Formula; Symmetry; Method; Calculated smallest direct gap including spin–orbit coupling (SOC) [eV]
CsRbSn2As2; P3m1; r²SCAN+rVV10; 0.56
ZrThSr2N4; P2/m, No. 10; r2SCAN; 0.25
CePbNa2Se4; P2/m, No. 10; r²SCAN+rVV10; 0.39
SnBiF5; C2/c, No. 15; r2SCAN; 2.73
NpRb3Cs2S6; C2/m, No. 12; r²SCAN+rVV10; 0.45